[r²SCAN] NaIn3As2Se2 (space group P-4m2): volume of the conventional unit cell = 237.1 Å³, number of atoms in the cell = 8, volume per atom = 29.64 Å³
[WC] ZnSiN2 (space group No. 166): volume of the conventional unit cell (hexagonal axes, 12 atoms) = 147.7 Å³
[r²SCAN] Sr2NiSi (space group No. 38): volume of the conventional unit cell (8 atoms) = 217.2 Å³
[PBEsol] MgSnO3 (space group No. 140): volume of the conventional unit cell = 237.1 Å³, number of formula units Z = 4
[r²SCAN] BaLa2In2 (space group No. 127): volume of the conventional unit cell (Z = 2) = 342.3 Å³
[vdW-DF3-opt1] Sc4Nb4Sn3Ge (space group No. 107): volume of the conventional unit cell = 490.0 Å³, number of atoms in the cell = 24
[PBEsol] CaMg2S3 (space group No. 15): volume of the conventional unit cell (Z = 4) = 458.1 Å³
[PBEsol] In2Al2N3As (space group No. 115): volume of the conventional unit cell = 121.8 Å³, number of atoms in the cell = 8
[vdW-DF] chalcopyrite CuBS2: volume of the conventional unit cell (Z = 4) = 245.3 Å³
[HSE06] Hf4Ni3Au (space group Pm): volume of the conventional unit cell = 137.2 Å³, number of atoms in the cell = 8
[PBEsol] HfTiN (space group No. 65): volume of the conventional unit cell = 162.2 Å³, number of formula units Z = 4
[r²SCAN+rVV10] TlCrCl3 (space group No. 74): volume of the conventional unit cell (20 atoms) = 473.0 Å³
[vdW-DF3-opt2] NaAgZnSnS4 (space group I-4): volume of the conventional unit cell (Z = 2) = 378.5 Å³, volume per atom = 23.65 Å³
[PBE] W (space group Fm-3m): volume of the conventional unit cell = 65.93 Å³, number of atoms in the cell = 4
[r²SCAN+rVV10] Ba3PdO (space group R-3c): volume of the conventional unit cell (hexagonal axes, Z = 6) = 880.2 Å³
[HSE06] Pb2TiO4 (space group No. 62): volume of the conventional unit cell = 502.0 Å³, number of formula units Z = 4
[r²SCAN+SOC] Ag2Pb2Se3 (space group No. 12): volume of the conventional unit cell = 378.9 Å³, number of atoms in the cell = 14
[r²SCAN] Mg7Sc16CrO32 (space group No. 215): volume of the conventional unit cell (Z = 1) = 670.9 Å³, volume per atom = 11.98 Å³
[r²SCAN] Ca2AgPtIn4 (space group No. 38): volume of the conventional unit cell = 372.3 Å³, number of atoms in the cell = 16, volume per atom = 23.27 Å³
[PBEsol] Sn2GeSi5 (space group P3m1): volume of the conventional unit cell = 189.2 Å³, number of formula units Z = 1
[r²SCAN] Fe8GaGe2 (space group No. 71): volume of the conventional unit cell = 282.3 Å³, number of atoms in the cell = 22
[PET-OMat-S (machine-learned potential)] MgHgZnTe3 (space group No. 156): volume of the conventional unit cell (Z = 1) = 201.8 Å³
[r²SCAN+U] K16CoMo7O32 (space group Pm): volume of the conventional unit cell = 1010 Å³, number of atoms in the cell = 56
[r²SCAN+rVV10] PbGe2SeTe2 (space group No. 156): volume of the conventional unit cell = 168.2 Å³, number of formula units Z = 1
[PBE] PbBiO2Br (space group No. 63): volume of the conventional unit cell = 434.4 Å³, number of atoms in the cell = 20, volume per atom = 21.72 Å³
[r²SCAN] ordered Hf0.5Zr0.5O2 (space group No. 12): volume of the conventional unit cell = 340.4 Å³, number of atoms in the cell = 24
[PBEsol] MgZnGa (space group No. 129): volume of the conventional unit cell = 105.4 Å³, number of formula units Z = 2
[r²SCAN] Ga2In2P3As (space group No. 119): volume of the conventional unit cell (32 atoms) = 755.0 Å³
[rSCAN] IrSn2 (space group Fm-3m): volume of the conventional unit cell = 257.6 Å³, number of atoms in the cell = 12, volume per atom = 21.47 Å³
[TM] InGa2AlP2As2 (space group No. 8): volume of the conventional unit cell = 360.4 Å³, number of formula units Z = 2
[r²SCAN] AlSi3N5 (space group P21/m): volume of the conventional unit cell (36 atoms) = 385.6 Å³, volume per atom = 10.71 Å³
[MACE-MPA-0 (machine-learned potential)] Cs5ClI4 (space group No. 71): volume of the conventional unit cell = 1117 Å³, number of formula units Z = 2